| Formula | Space group | Case | Theory | Remark | Result |
|---|---|---|---|---|---|
| Lu2MnO2Se2 | P-4m2 | - | r²SCAN | - | effective mass of holes in the a–b plane 0.74 m_e |
| brownmillerite Ca2Fe2O5 | - | - | r2SCAN+U | - | conduction-band density-of-states effective mass 12 m_e; NC (300 K) 9.9e+20 per cm³; energy separation to the next conduction band of the same spin 0.00 eV; effective mass of holes 0.78 m_e; mdh* 2.0 m_e; effective density of states for holes at T = 300 K 6.9e+19 per cm³ |
| ordered PbSn2S2Te0.5Se0.5 | Cm | (1,1) superlattice | r²SCAN | - | mass per unit volume 5.657 g/cc; mean nearest-neighbour (NN) spacing 2.728 Å; a-axis length 6.342 Å; b 18.20 Å; length of lattice vector c 6.225 Å; angle between the a and c axes of the conventional cell 90.31 ° |
| cubic perovskite BaSnO3 | - | Sn-on-Ba antisite defect | HSE06 | further charges may be stable | (0/2+) CTL above the VBM 1.47 eV; (0/2+) CTL below the CBM 1.04 eV |
| Li2VF6 | P42/mnm | - | r2SCAN+U | - | hole effective mass along the c axis 36 m_e |
| MgAu5P | P4/mmm | - | MS-B86bl | - | DOS within ~0.2 eV of EF 0.327 states/eV per atom |
| Y6AsP5 | C2/m | - | r²SCAN | - | elastic constant C46 17.1 GPa |
| CeAgGe | P63mc | - | r²SCAN | - | modulus of rigidity 43.4 GPa; Young's modulus E 109 GPa; Poisson ratio 0.25; mass per unit volume 7.67 g/cc; B 69.5 GPa; universal elastic anisotropy (AU) 0.39 |